First-principles data

According to GFN1-xTB (tight binding), the point defect Sb_Se in a sheet of Nb2S4Se2W (substitution level 1/8) has a DOS near EF (about ±0.4 eV) of 0.757 states/eV per atom.
At the DFT (PBEsol) level, Ag9NiTa2 in I4/mmm, tetragonal (I4/mmm ordered phase, 67% dissimilar pairs) shows a DOS near EF (about ±0.4 eV) of 1.024 states/eV per atom, a spin polarisation near the Fermi level of 12.81 %, a highest spin magnetic moment among all atomic sites of 1.029 μ_B and a ΔE vs. P4/mmm order of 22.74 meV/atom.
At the DFT (r2SCAN) level, Au3Co2Cu5Fe2 in Cm, monoclinic ((001) biaxial strain, ε∥ = -1.5%, ε⊥ = 0) shows a DOS near EF (about ±0.4 eV) of 0.519 states/eV per atom, a spin polarisation near the Fermi level of -48.99 %, a highest spin magnetic moment among all atomic sites of 3.116 μ_B, a strain energy of 6.229 meV/atom and a mean in-plane stress σ∥ (positive = tensile) of -5.207 GPa.
According to hybrid DFT (HSE06), CoNi2RuSi8 in P4/mmm, tetragonal has a DOS near EF (about ±0.4 eV) of 0.238 states/eV per atom, a modulus of rigidity (Hill average) of 59.00 GPa, a Young's modulus (Voigt–Reuss–Hill average) of 160.3 GPa, an elastic stiffness coefficient c11 of 219.8 GPa, an elastic stiffness coefficient c12 of 177.7 GPa and an elastic stiffness coefficient c13 of 165.3 GPa.
According to hybrid DFT (HSE06), IrNiRu2Cu2 in C2/m has a DOS near EF (about ±0.4 eV) of 0.717 states/eV per atom and a mixing enthalpy with respect to P-3m1 IrNi3Cu2 and P-3m1 IrRu3Cu2 of 115.9 meV/atom.
At the r²SCAN-L level, HfNiSi4 in C2/m, monoclinic shows a DOS near EF (about ±0.4 eV) of 0.366 states/eV per atom.
According to hybrid DFT (HSE06), BaNi4Si4Sr3 in I4mm, tetragonal (+2.25% (100) biaxial strain) has a DOS near EF (about ±0.4 eV) of 0.533 states/eV per atom and a mean in-plane stress σ∥ (positive = tensile) of 1.174 GPa.
At the v2-sregTM level, MoS3SeSn in C2/m, monoclinic shows a DOS near EF (about ±0.4 eV) of 0.455 states/eV per atom.
According to hybrid DFT (HSE06), CoTe5 in P2/m (remark: doubtful: it relaxed to a cell whose proportions differ from the given one's by over 8%) has a DOS near EF (about ±0.4 eV) of 0.326 states/eV per atom.
At the DFT (PBEsol) level, the neutral point defect V_Y (14-fold site) in Ag2InY5 in I4/mcm, tetragonal (simulation box of 32 atoms) shows a DOS near EF (about ±0.4 eV) of 1.240 states/eV per atom.
According to DFT (PBEsol), the point defect Mn_V in Sn2Ta5V in P-4m2, tetragonal (substitution level 1/4) has a DOS near EF (about ±0.4 eV) of 1.005 states/eV per atom, a spin polarisation near the Fermi level of -5.10 %, a cell spin magnetic moment of 1.132 μ_B and a highest spin magnetic moment among all atomic sites of 1.532 μ_B.
According to DFT (LDA), MoNbSe4 in R3m, rhombohedral has a DOS near EF (about ±0.4 eV) of 0.408 states/eV per atom.
At the hybrid DFT (HSE06) level, C6Ge2Si5Sn3 in P1, triclinic shows a DOS near EF (about ±0.4 eV) of 0.104 states/eV per atom.
According to rev-vdW-DF2, Mo2S8TiW in Imm2, orthorhombic (uniaxial strain ∥ [001]: +2.4%, transverse dimensions constant) has a DOS near EF (about ±0.4 eV) of 0.304 states/eV per atom, a strain energy of 5.974 meV/atom and a uniaxial stress σ (positive in tension) of 4.612 GPa.
At the r²SCAN+D3(BJ) level, the point defect Cd_In (6-fold site) in In4LaPd in P2_1/m, monoclinic (substitution level 1/16) shows a DOS near EF (about ±0.4 eV) of 0.330 states/eV per atom.
According to DFT (r2SCAN), the point defect Si_Sb in RuSb3Zr5 in P6_3/mcm, hexagonal (substitution level 1/12) has a DOS near EF (about ±0.4 eV) of 0.643 states/eV per atom.
According to v2-sregTM, AuCaSr2 in Pnma, orthorhombic has a DOS near EF (about ±0.4 eV) of 0.945 states/eV per atom.
According to DFT (LDA), RuCo3NiAg3 in P1 (P1 order with 40% unlike pairs) has a DOS near EF (about ±0.4 eV) of 1.073 states/eV per atom, a spin polarisation near the Fermi level of -44.84 % and a highest spin magnetic moment among all atomic sites of 1.679 μ_B.
At the DFT (r2SCAN) level, Ir substituting for Ru (next to 3 Sb and 6 U) in URuSb in P-62m (1 in 9) shows a DOS near EF (about ±0.4 eV) of 0.847 states/eV per atom, a spin polarisation near the Fermi level of 69.37 %, a cell spin magnetic moment of 20.49 μ_B and a highest spin magnetic moment among all atomic sites of 2.302 μ_B.
According to hybrid DFT (HSE06), the point defect Ta_In in NaCl-type InP (substitution level 1/16) has a DOS near EF (about ±0.4 eV) of 0.264 states/eV per atom.
At the DFT (PBEsol) level, the neutral point defect V_Cu (site 2 of 2) in Cu3Pt2 in C2/m, monoclinic (simulation box of 30 atoms) shows a DOS near EF (about ±0.4 eV) of 0.672 states/eV per atom.
At the DFT (r2SCAN) level, the neutral point defect V_Fe (site 3 of 6) in CoFe14Ge in Cmmm, orthorhombic (simulation box of 32 atoms) shows a DOS near EF (about ±0.4 eV) of 0.582 states/eV per atom, a spin polarisation near the Fermi level of -44.91 %, a cell spin magnetic moment of 75.54 μ_B and a highest spin magnetic moment among all atomic sites of 2.955 μ_B.
According to MS2, a 2D form of SSe3SnTa has a DOS near EF (about ±0.4 eV) of 0.329 states/eV per atom.
According to MS-B86bl, Cd substituting for Au (9-fold site) in SrAu4Zn6 in P-6m2 (12.5% Cd) has a DOS near EF (about ±0.4 eV) of 0.362 states/eV per atom.
According to LAK, Co2Cr2GeSi in P-3m1, trigonal (superlattice with a 2 + 2 repeat) has a DOS near EF (about ±0.4 eV) of 0.535 states/eV per atom, a spin polarisation near the Fermi level of 9.51 % and a highest spin magnetic moment among all atomic sites of 2.756 μ_B.
According to hybrid DFT (HSE06), Ir5Ti6W in Cmmm, orthorhombic has a DOS near EF (about ±0.4 eV) of 0.545 states/eV per atom.
According to WC, the neutral point defect V_Pt (site 1 of 3) in Ca2Pt4Si3Zn in P-4m2, tetragonal (simulation box of 40 atoms) has a DOS near EF (about ±0.4 eV) of 0.485 states/eV per atom.
According to DFT (PBEsol), CoMn3Rh2Ti6 in I4mm, tetragonal has a DOS near EF (about ±0.4 eV) of 0.584 states/eV per atom, a modulus of rigidity (Hill average) of 85.14 GPa, a Young's modulus (Voigt–Reuss–Hill average) of 224.5 GPa, a maximum phonon frequency at Γ (simulation cell) of 354.7 1/cm, a mixing enthalpy with respect to P4/mmm Ti3RhCo2 and P4/mmm Ti3RhMn2 of -27.00 meV/atom and a Poisson's ratio (Voigt–Reuss–Hill average) of 0.319.
According to DFT (r2SCAN), Hf2InSc4Tl in P4/mmm, tetragonal (+0.75% (001) biaxial strain) has a DOS near EF (about ±0.4 eV) of 0.946 states/eV per atom, a strain energy of 0.429 meV/atom and a mean in-plane stress σ∥ (positive = tensile) of 0.460 GPa.
According to DFT (r2SCAN), AuCaCuSn2 in P2/c, monoclinic has a DOS near EF (about ±0.4 eV) of 0.367 states/eV per atom.
According to DFT (LDA), TlInZn2Bi2 in Cm has a DOS near EF (about ±0.4 eV) of 0.411 states/eV per atom.
According to BEEF-vdW, Ni2PdPtSi4 in P1, triclinic (P1 ordered phase, 33% dissimilar pairs) has a DOS near EF (about ±0.4 eV) of 0.310 states/eV per atom.